Calculated properties

hybrid DFT (HSE06) gives Si₄GeCSn₂ (space group Pm, #6) (remark: doubtful: it includes the strain energy of another functional's geometry) a mixing energy relative to Si₂GeSn and Si₂CSn in the P2/m structure of 72.22 meV per atom.